First-principles data

[DFT-PBEsol] Mn₂Cd₃SeTe₄ (I4̄m2) (remark: not the ground state): total magnetization = 10.0 μB per formula unit
[r²SCAN+rVV10] Hg₂SrBaO₄ (P3̄m1): total magnetic moment per formula unit = 0.00 μB
[DFT-r2SCAN] Al₂Zn₂S₅ (C2): total spin moment = 0.00 μB per formula unit
[DFT-PBE] Ni₃Fe₁₃ (P4/mmm) (remark: another spin order may be lower): magnetic moment = 35.31 μB/formula unit
[DFT-HSE06] ilmenite cadmium metastannate: net magnetic moment = 0.00 μB per formula unit
[DFT-PBE] AlGa₃V₅ (P6₃/mcm): magnetic moment per formula unit = 0.00 μB
[r²SCAN+U] NiCs₂O₃ (Cmcm): magnetic moment = 0.00 μB per formula unit
[DFT-r2SCAN] TiMn₃Cu₂S₈ (R3̄m): total magnetization per formula unit = 11.00 μ_B
[DFT-HSE06] Re₈Ir₈Cu₇AgS₃₂ (I4̄2m): magnetic moment = 0.00 μB per formula unit
[DFT-r2SCAN] Co₁₅Sc₁₇ (Fm3̄m): magnetic moment = 2.87 μB per formula unit
[DFT-PBE] ditantalum silicide (Ta₂Si) (I4/mcm): total spin moment per formula unit = 0.00 μB
[DFT-r2SCAN] M'-yttrium orthotantalate: magnetic moment = 0.00 μB/formula unit
[DFT-r2SCAN] RuPtP (F-43m): magnetic moment = 0.00 μB per formula unit
[HSEsol] TlCuSc2O4 (P-3m1): magnetic moment = 0.00 μB/formula unit
[HSE06+D3] Os₂KO₆ (Fd3̄m): total spin moment = 1.00 μB per formula unit
[r²SCAN+rVV10] Cu3SnS4 (Pmn21): magnetic moment = 0.00 μB/formula unit
[r²SCAN+rVV10] AuLaS (Cmce): magnetic moment = 0.00 μB/formula unit
[HLE16] Zn₂Mn₂HgSTe₄ (P1) (remark: another spin order may be lower): total magnetic moment = 10.00 μB/formula unit
[DFT-r2SCAN] La₅NSe₄ (I4/m): total spin moment per formula unit = 0.00 μB
[HSE06+D3] SnPtS₃ (Pnma): total magnetization per formula unit = 0.00 μ_B
[DFT-r2SCAN] Al₅Ni₂CoRu (Pmm2) (remark: another spin order may be lower): total spin moment = 3.04 μB per formula unit
[DFT-r2SCAN] Li2MgSn (F-43m): magnetic moment = 0.00 μB per formula unit
[DFT-r2SCAN] Y₂CS (R3̄m): net moment = 0.00 μB/formula unit
[DFT-HSE06] lanthanum mononitride (LaN) (R3m): net moment per formula unit = 0.00 μB